Calculated properties

Formula & Symmetry & Functional & Elastic constant (C45) [GPa] & Elastic constant (C46) [GPa] & Elastic constant (C56) [GPa] \\
\hline
C11H12OS2 & P-1 & r²SCAN+rVV10 & 2.9 & -3.0 & -5.1 \\